{"formula": "K2UCl5", "sg": "Pnma, #62", "xc": "hybrid DFT (HSE06)", "largest sphere-integrated U moment magnitude [μB]": 2.73}
{"formula": "Mg2RhIn3", "sg": "R-3m, #166", "xc": "DFT (PBEsol)", "C33 [GPa]": 162.7, "C44 [GPa]": 40.79, "highest Γ-point phonon frequency of the simulation cell [cm-1]": 255.9, "Poisson's ratio (Hill)": 0.344, "polycrystalline longitudinal elastic wave velocity vl [km/s]": 4.085, "isotropic aggregate VS [km/s]": 1.992}
{"formula": "titanium trichloride", "case": "two-dimensional (2D) nanosheet, uniaxially strained by +2% along a shortest lattice vector", "xc": "DFT (PBEsol)", "highest spin magnetic moment among all atomic sites [μB]": 0.000}
{"formula": "CaAgP", "sg": "P-62m, #189", "xc": "HSE06 + SOC", "σ/τ (undoped, 300 K) [×10¹⁸ per Ω m s]": 0.022, "σ/τ (undoped, 600 K) [×10¹⁸ per Ω m s]": 0.28, "σ/τ (undoped, 900 K) [×10¹⁸ per Ω m s]": 0.82}
{"formula": "ZrTaIr2(110)", "sg": "P4/mmm, #123", "case": "film thickness 4.2 Å", "xc": "hybrid DFT (HSE06)", "WF [eV]": 4.0}
{"formula": "AgGa4Al", "sg": "C2/c, #15", "xc": "DFT (r2SCAN)", "main component Vzz of the EFG tensor at Ag [×10²¹ V/m²]": -2.03, "ηQ(Ag)": 0.41, "main component Vzz of the EFG tensor at Al [×10²¹ V/m²]": 0.84, "ηQ(Al)": 0.90, "magnitude of e²qQ/h at the Al site [MHz]": 2.98, "highest ν_NQR(Al) [MHz]": 0.801}
{"formula": "tetragonal Mo5Si3", "sg": "I4/mcm", "xc": "DFT (PBEsol)", "ΔHf [eV/atom]": -0.5, "lab value": "formation enthalpy = -74.1 kcal/mol, or -0.402 eV/atom (298 K)"}
{"formula": "Li2Pb2S3", "sg": "C2/m, #12", "xc": "hybrid DFT (HSE06)", "theoretical band gap [eV]": 1.3}